Crystal & Space group & Case & Functional & Result & observed \\
\hline
Sb2SSeI2 & Pmc21 & sheet, 1 layer & MACE-MPA-0+D3(BJ) (machine-learned potential) & cleavage energy Ecl 0.49 J/m2 & - \\
GaS & #166 & freestanding sheet, 2-layer & PBE+D3(BJ) & cleavage energy Ecl 0.29 J/m2 & - \\
Cu3Sr2O5 & #65 & - & r2SCAN+rVV10 & density 5.46 g cm⁻³; signed distance to the hull of all other phases (positive above) 32 meV atom⁻¹; crystal binding energy relative to isolated atoms 4.77 eV/atom & - \\
ZrTiTc2 & Fm-3m & - & linear response in r2SCAN & electron-phonon coupling constant λ 0.45 & - \\
Tl3Sb & #225 & - & r²SCAN & density 9.94 g cm⁻³; crystal binding energy relative to isolated atoms 2.19 eV/atom; density of states at the Fermi level 0.415 per eV per atom & - \\
Ir2NiMn & #123 & - & r²SCAN & ΔEf -0.17 eV/atom & - \\
SnCsH3 & #8 & wavelength: 1064 & at 1064 nm, r2SCAN carried to HSE06's gap by Miller's rule & largest phase-matchable effective SHG coefficient at 1064 nm 0.00 pm/V; nonlinear optical figure of merit d²/n³ for phase matching at 1064 nm 0.00 pm²/V²; powder d_eff (λ = 1064 nm) 3.09 pm/V; maximum second-order NLO coefficient d with the second harmonic co-polarized with the 1064 nm pump 5.36 pm/V & - \\
LiH & #194 & - & r²SCAN & density 0.71 g cm⁻³; crystal binding energy relative to isolated atoms 2.40 eV/atom & LiH (Fm-3m): density 0.78 g/cm³ (288 to 293 K), cohesive energy 467.56 kJ/mol (standard enthalpy of atomisation at 298 K) \\
MoNbN & #129 & - & r²SCAN & density 9.05 g cm⁻³; signed distance to the hull of all other phases (positive above) -5 meV atom⁻¹; crystal binding energy relative to isolated atoms 6.51 eV/atom; density of states at the Fermi level 0.27 per eV per atom & - \\
galena (PbS) & #225 & biaxially strained by +2.4% in the (001) plane & PBEsol & calculated electronic band gap 0.33 eV & unstrained PbS (Fm-3m): band gap 0.4 eV (298 K) \\
AuBe5-type ZrNi5 & F-43m & - & r²SCAN & V/N 12.2 A^3/atom & - \\
CdThSe3 & Cmcm & - & r2SCAN, of the electrons alone & optical refractive index 2.982; optical birefringence 0.150 & - \\
ScInAlN3 & P3m1 & - & PBEsol & lowest optical phonon frequency at Γ (imaginary shown as negative) 131.4 cm⁻¹; mean electronic dielectric constant ε∞ 8.195; n_avg (long-wavelength limit, mean over directions) 2.863; Δn (ne − no) 0.000 & - \\
half-Heusler SnGaLi & - & - & PBEsol, Reuss's bound at 300 K & bulk modulus in the Reuss approximation at 300 K calculated with the PBEsol functional 39.6 GPa & - \\
AuLu16Li15O32 & #8 & - & HSE06 & calculated electronic band gap 5.01 eV & - \\
CdRb2O2 & #60 & - & r²SCAN & V/N 21.2 A^3/atom & - \\